Formula & Space group & Case & Functional & Remark & Result \\
\hline
titanium indium oxide Ti$_6$In$_2$O & Fm$\bar{3}$m, #225 & - & DFT (r2SCAN) & - & formation energy -0.8 eV/atom \\
HfTiAu4 & P4/mmm & - & DFT (r2SCAN) & - & interband ε2 (3 eV) 13; interband ε2 (5 eV) 16 \\
CaCu5-type YFe$_5$(10$\bar{1}$1) & - & half a plane of Fe termination above Fe and YFe$_2$ & DFT (r2SCAN) & - & moment within spheres of topmost atoms (Fe) 2.96 μB; moment within spheres of topmost atoms (Y) 0.34 μB \\
orthorhombic Zn2AsBr & No. 55 & - & r2SCAN+rVV10 & - & net magnetic moment 0.0 μB/atom \\
Rb3EuSi2O7 & P63/mmc & - & DFT (r2SCAN) & - & mean Bader basin volume (Rb) 24.9 Å³; mean Bader basin volume (Eu) 15.1 Å³; mean Bader basin volume (Si) 2.8 Å³; mean Bader basin volume (O) 16.7 Å³ \\
Hf3GeO8 & I-42m & holes & HSE06 + SOC & - & Seebeck coefficient at 300 K (doping 1e+18 per cm³) 677 μV/K; Seebeck coefficient at 300 K (doping 1e+19 per cm³) 480 μV/K; Seebeck coefficient at 300 K (doping 1e+20 per cm³) 288 μV/K; Seebeck coefficient at 300 K (doping 1e+21 per cm³) 141 μV/K \\
Mg$_2$Ag$_9$Zn intermetallic & P4/mmm, #123 & - & DFT (r2SCAN) & - & states at the Fermi level per eV per atom of its element (Ag 4d) 0.041; states at the Fermi level per eV per atom of its element (Zn 3d) 0.004 \\
lanthanum indium germanide La$_{12}$InGe$_5$ & Immm, #71 & - & DFT (r2SCAN) & - & electrons per atom (filled shells, In 5p) 2.4; band centre from the Fermi level (filled shells, In 5p) -1.02 eV; electrons per atom (filled shells, Ge 4s) 1.3; band centre from the Fermi level (filled shells, Ge 4s) -8.14 eV; electrons per atom (filled shells, Ge 4p) 2.8; band centre from the Fermi level (filled shells, Ge 4p) -2.11 eV \\
Ni3FeSe4 & P-43m & - & DFT (r2SCAN) & - & field gradient's asymmetry (Se) 0.00 \\
SrSb$_2$F$_{12}$ & P$\bar{1}$, #2 & - & r2SCAN+rVV10 & - & hole mass (at 4° from the normal to the bc plane) 8.7 m_e; hole mass (at 5° from b) 32 m_e \\
cesium rubidium palladium selenide Cs$_3$RbPd$_2$Se$_4$ & Cm, #8 & - & hybrid DFT (HSE06) & - & volume 32 Å³/atom \\
ilmenite-type ZnTiO$_3$ & R$\bar{3}$, #148 & - & DFT (r2SCAN) & - & bulk modulus 194 GPa \\
silver cadmium tin telluride Ag$_2$CdSnTe$_4$ & I$\bar{4}$2m, #121 & - & GW (G0W0@HSE06) & - & theoretical band gap 0.8 eV \\
MnFe3S4 & P-43m & - & DFT (r2SCAN) & - & distance to the next valence band of its spin 0.01 eV \\
SrPt$_5$Ga$_2$ intermetallic & Immm, #71 & - & DFT (r2SCAN) & - & plasma frequency 4.59 eV; rms Fermi velocity 6.79 ×10⁵ m/s; resistivity times mean free path 17.0 ×10⁻¹⁶ Ω m²; lowest plasma frequency 3.58 eV; highest plasma frequency 5.23 eV; resistivity times mean free path along best axis 13.5 ×10⁻¹⁶ Ω m² \\
Cd3Pt4In & I4/mmm & - & PET-OMAD-S (machine-learned potential) & - & bulk modulus 156 GPa \\
CrMn2Fe4 & P1 & - & DFT (r2SCAN) & - & states at the Fermi level 0.54 per eV per atom \\
beta-InSe & P6$_3$/mmc, #194 & - & r2SCAN+rVV10 & - & mean phonon frequency (In) 119 cm-1; mean phonon frequency (Se) 144 cm-1 \\
AgCuIn & I4mm & -1.5% biaxial strain in the (100) plane & hybrid DFT (HSE06) & - & theoretical band gap 0.0 eV \\
hafnium tantalum arsenide Hf$_3$TaAs & Pm$\bar{3}$m, #221 & - & DFT (PBEsol) & - & bulk modulus 128 GPa \\
lead tin oxide PbSn$_3$O$_8$ & Immm, #71 & - & QSGW with the vertex & - & band gap by QSGW with the vertex 3.14 eV; least direct gap by QSGW with the vertex 3.23 eV \\
CuNiRhO4 & Imma & - & r2SCAN+U & - & mean Bader charge (Cu) 1.14 e; mean Bader charge (Ni) 1.36 e; mean Bader charge (Rh) 1.58 e; mean Bader charge (O) -1.02 e \\
glassy Y$_{0.55}$Zr$_{0.25}$Al$_{0.2}$O$_x$ & - & - & r2SCAN with HSE06's shift & a learned potential made the glass & theoretical Tauc gap 5.342 eV; refractive index at 633 nm 1.970 \\
Ba4Si23 & Pm-3n & (211) surface, ending in Si over BaSi3 & DFT (r2SCAN) & - & work function 3.8 eV \\